Formula, Symmetry, Theory, Remark, Result
In4Ga2NSb5, P3m1, vdW-DF-C09, -, cell volume 359.2 Å³; number of atoms in the cell 12; volume per atom 29.94 Å³
LaNi2AsN, Cmcm, r2SCAN, -, cell volume 291.4 Å³; number of atoms in the cell 20
orthorhombic BiAuCsRb, Ama2, LDA, -, cell volume 604.2 Å³; number of formula units Z 4
tetragonal AlIrMo6, P4/mmm, PET-MAD-S 1.6 (machine-learned potential), -, cell volume 121.6 Å³; number of atoms in the cell 8
cubic GeHfO3, Pm-3m, rev-vdW-DF2+U, -, cell volume (5 atoms) 67.81 Å³
monoclinic C3H9ClSi, P21/m, r2SCAN+D3(BJ), doubtful: two programs disagree under rVV10, cell volume 303.6 Å³; number of formula units Z 2
tetragonal SnGe, I-4m2, r2SCAN, -, cell volume 346.3 Å³; number of formula units Z 6
ST12 C, -, GFN1-xTB (tight binding), -, cell volume (12 atoms) 65.10 Å³
tetragonal TiBaN2, P4/nmm, r2SCAN, -, cell volume (Z = 2) 127.7 Å³
orthorhombic SnK2As2, Ibam, r2SCAN, -, cell volume 678.8 Å³; number of atoms in the cell 20
Al2NP, P-6m2, rev-vdW-DF2, -, cell volume (Z = 1) 81.17 Å³
tetragonal Pd2Ir13Nb5, I4/mmm, r2SCAN, -, cell volume (40 atoms) 596.0 Å³; volume per atom 14.90 Å³